DFT results

Within HSE06, on the structure from r²SCAN+rVV10, silicon monoselenide (SiSe) in Cmc2<sub>1</sub>, no. 36 is found to have an optical dielectric constant ε<sub>∞</sub> calculated with HSE06 of 6.92.